First-principles data

Crystal	Space group	System	Method	Remark	Result
AgInMg2Se4	Cm	antisite magnesium on the indium sublattice, in the growth that favours it most	r2SCAN+rVV10 with HSE06 band edges	further charges may be stable	formation energy with Fermi level at valence band top (charge 0) 0.44 eV; formation energy with Fermi level at valence band top (charge -1) 0.87 eV
As4Be2SiSn	I-4	tin-site chromium, in the growth that favours it most	r2SCAN with HSE06 band edges	-	formation energy with Fermi level at valence band top (charge 0) 1.26 eV; formation energy with Fermi level at valence band top (charge -1) 1.95 eV; formation energy with Fermi level at valence band top (charge -2) 3.27 eV
AcFS	P4/nmm	fluorine vacancy, in the growth that favours it most	r2SCAN with HSE06 band edges	-	formation energy with Fermi level at valence band top (charge +1) -2.25 eV; formation energy with Fermi level at valence band top (charge 0) 0.45 eV; formation energy with Fermi level at valence band top (charge -1) 4.00 eV
Rb2S4SrTh	P2/m	thorium-site niobium, in the growth that favours it most	r2SCAN+rVV10 with HSE06 band edges	further charges may be stable	formation energy with Fermi level at valence band top (charge +1) -0.03 eV; formation energy with Fermi level at valence band top (charge 0) 1.54 eV; formation energy with Fermi level at valence band top (charge -1) 4.11 eV; formation energy with Fermi level at valence band top (charge -2) 7.33 eV
Rb2NaAl6F21	C2	Nd on Na's site, in the growth that favours it most	r2SCAN with HSE06 band edges	further charges may be stable; By its imaginary polar vibration the perfect crystal would distort at 0 K, and these numbers are for the undistorted form	formation energy with Fermi level at valence band top (charge +2) -12.18 eV; formation energy with Fermi level at valence band top (charge +1) -4.38 eV; formation energy with Fermi level at valence band top (charge 0) 5.12 eV
wurtzite-derived Mg2N3Sb	-	magnesium-site vanadium, in equilibrium with the phases into which the crystal would decompose	r2SCAN with HSE06 band edges	further charges may be stable	formation energy with Fermi level at valence band top (charge -1) 6.99 eV
B3Ca4KO9	Ama2	antisite calcium on the potassium sublattice, in the growth that favours it most	r2SCAN with HSE06 band edges	-	formation energy with Fermi level at valence band top (charge +1) -3.51 eV
NaCl-type LaP	-	lanthanum-site hafnium, in the growth that favours it most	r2SCAN+rVV10 with HSE06 band edges	-	formation energy with Fermi level at valence band top (charge +1) 0.25 eV; formation energy with Fermi level at valence band top (charge 0) 0.37 eV
Al2As2Ga2O9	Pbam	oxygen-site fluorine, site 2c at 0 0.5 0, in the growth that favours it most	r2SCAN with HSE06 band edges	-	formation energy with Fermi level at valence band top (charge +1) -1.65 eV; formation energy with Fermi level at valence band top (charge 0) 2.38 eV; formation energy with Fermi level at valence band top (charge -1) 5.86 eV
AlBa2NbO6	Fm-3m	aluminum vacancy, in the growth that favours it most	r2SCAN with HSE06 band edges	-	formation energy with Fermi level at valence band top (charge -3) 7.87 eV
Ge3F8	P21/c	O on F's site, site 4e at 0.02 0.56 0.36, in the growth that favours it most	r2SCAN+rVV10 with HSE06 band edges	-	formation energy with Fermi level at valence band top (charge 0) 1.21 eV; formation energy with Fermi level at valence band top (charge -1) 3.59 eV
Ba3S4SnTe	Cmcm	sulfur-site fluorine, site 8f at 0 0.11 0.55, in the growth that favours it most	r2SCAN+rVV10 with HSE06 band edges	-	formation energy with Fermi level at valence band top (charge +1) 0.17 eV; formation energy with Fermi level at valence band top (charge 0) 1.58 eV; formation energy with Fermi level at valence band top (charge -1) 2.46 eV